Computed values

Within r2SCAN, CdAlSiN3 (space group P21) (-3% biaxial strain in the (100) plane) (remark: without LO-TO splitting) is found to have a highest optical phonon frequency at Γ of 946 cm⁻¹.
neptunium(III) chloride (space group P6_3/m) was studied in r²SCAN+rVV10 (remark: without LO-TO splitting), where its highest optical phonon frequency at Γ equals 264 cm⁻¹.
Within PBEsol, ordered Hf1.5Zr0.5Sn (space group P-4m2) ((001) in-plane biaxial strain of -1.5%) (remark: without LO-TO splitting) is found to have a highest optical phonon frequency at Γ of 237 cm⁻¹.
CsC2N2Br (space group R-3m) was studied in WC (remark: without LO-TO splitting), where its highest optical phonon frequency at Γ equals 2100 cm⁻¹.